Computed values

[PET-MAD-S 1.6 (machine-learned potential)] HgZrNSb [P3m1] (remark: doubtful: it relaxed to a cell whose proportions differ from the given one's by over 8%): cell volume (4 atoms) = 99.68 Å³, volume per atom = 24.92 Å³
[PBEsol] Cs3AgS [P63/mmc]: cell volume (10 atoms) = 515.5 Å³, volume per atom = 51.55 Å³
[r2SCAN] Mg2HgZnTe4 [Pmm2]: cell volume = 262.6 Å³, number of atoms in the cell = 8
[r2SCAN+rVV10] Si2BO4N [P63/m]: cell volume (Z = 6) = 792.5 Å³, volume per atom = 16.51 Å³
[r2SCAN] HfTiZnGa [I-4m2]: cell volume = 132.8 Å³, number of atoms in the cell = 8
[PBEsol] Fe5Pt2PdNi2 [P4/mmm]: cell volume (10 atoms) = 123.9 Å³, volume per atom = 12.39 Å³
[LDA] CsTmZnTe3 [Cmcm]: cell volume = 783.6 Å³, number of formula units Z = 4
[r2SCAN] Ag2HgSiS3Te [Cm]: cell volume = 388.7 Å³, number of formula units Z = 2
[PBE] LiCuAl [P-62m]: cell volume (Z = 3) = 126.4 Å³, volume per atom = 14.04 Å³
[PBEsol] Cu2CdHfSe2Te2 [Fmm2]: cell volume (32 atoms) = 838.9 Å³, volume per atom = 26.22 Å³
[MACE-MPA-0 (machine-learned potential)] MoFeB [P-62m]: cell volume (Z = 3) = 92.23 Å³
[r2SCAN] ZnIn2PbO6 [P-6m2]: cell volume = 131.7 Å³, number of formula units Z = 1, volume per atom = 13.17 Å³
[PBEsol] CdHgZnSe3 [P3m1]: cell volume (Z = 1) = 158.4 Å³
[HSEsol] V2Ru5Ir [Amm2]: cell volume (Z = 2) = 207.9 Å³
[r2SCAN] Ca3Ga [P42/n]: cell volume (Z = 8) = 1054 Å³, volume per atom = 32.94 Å³
[HISS] dititanium carbide [P-3m1]: cell volume (Z = 1) = 38.90 Å³
[rVV10] Hf2ZrSSe5 [Cm]: cell volume (Z = 2) = 457.7 Å³, volume per atom = 25.43 Å³
[PET-MAD-S 1.6+D3(BJ) (machine-learned potential)] fluorite-type silica: cell volume = 92.35 Å³, number of formula units Z = 4
[PBEsol] Ag3MnF7 [Cm]: cell volume = 303.0 Å³, number of formula units Z = 2
[LDA] rock-salt zirconium carbide: cell volume = 99.40 Å³, number of formula units Z = 4
[PBE] ZrTi2TaVN5 [Imm2]: cell volume (Z = 2) = 205.5 Å³
[r2SCAN+rVV10] LiGe2N3 [Cmc21]: cell volume (Z = 4) = 263.5 Å³
[r2SCAN+U] CsVMoCl6 [P3m1]: cell volume (Z = 1) = 293.4 Å³
[Stillinger-Weber (force field)] Cd2SeTe [P3m1]: cell volume (4 atoms) = 122.9 Å³
[r2SCAN] Ca3C3Br2 [Cmcm]: cell volume = 637.8 Å³, number of atoms in the cell = 32
[PBEsol] rock-salt lanthanum monotelluride: cell volume = 260.4 Å³, number of formula units Z = 4, volume per atom = 32.56 Å³
[LDA] PbGeO2 [P4/nmm]: cell volume (Z = 2) = 129.0 Å³, volume per atom = 16.12 Å³
[r2SCAN] Ra2Pb3O8 [C2/m]: cell volume (26 atoms) = 480.0 Å³
[WC] LiCaSb [Pnma]: cell volume = 288.1 Å³, number of atoms in the cell = 12
[r2SCAN] ZnBe3Te4 [P-43m]: cell volume (8 atoms) = 192.8 Å³, volume per atom = 24.10 Å³
[LDA] α-NbPd3: cell volume = 117.2 Å³, number of formula units Z = 2
[r2SCAN] Sr3ZnTa2O9 [P-3m1]: cell volume = 195.2 Å³, number of formula units Z = 1